Simulation summary

Formula	Theory	Direction-averaged hole mass mh (harmonic mean) [m₀]
fluorite calcium fluoride	PBE+D3(BJ)	1.964